Simulation summary

crystal & space group & case & theory & quasiparticle residue Z$_{F}$ at the Fermi surface in G₀W₀ starting from r2SCAN & G0W0 band narrowing at the Fermi level (r2SCAN starting point) [%] & G0W0 occupied bandwidth (r2SCAN starting point) [eV] \\
\hline
Ta$_{2}$NbSe$_{2}$S$_{4}$ & Cm, No. 8 & start: r²SCAN & G₀W₀@r2SCAN & 0.632 & -9 & 6.26 \\